Calculated properties

formula & symmetry & functional & result \\
\hline
ω-Ti & - & DFT (r2SCAN) & unit cell volume (3 atoms) 51.04 Å³ \\
L21 InPd$_2$Ti & - & DFT (r2SCAN) & cell volume V (16 atoms) 262.3 Å³ \\
C11b Pd$_2$Hf & - & PET-OMAD-S (machine-learned potential) & volume of the unit cell 98.92 Å³; number of atoms in the cell 6; volume per atom 16.49 Å³ \\
AgBa & Pnma & DFT (r2SCAN) & unit cell volume (Z = 4) 289.1 Å³ \\
Sr2AlNbO6 & Fm-3m & LAK & cell volume 487.3 Å³; number of formula units Z 4; volume per atom 12.18 Å³ \\
NbCsO$_3$ & R3m & hybrid DFT (HSE06) & volume of the conventional unit cell (hexagonal axes) 231.7 Å³; number of atoms in the cell 15 \\
GaInPAs & P3m1 & DFT-PBEsol & volume of the unit cell 96.06 Å³; number of atoms in the cell 4 \\
MoSeTe & R3m & r²SCAN+D3(BJ)-ATM & unit-cell volume (hexagonal axes, Z = 3) 207.8 Å³; volume per atom 23.09 Å³ \\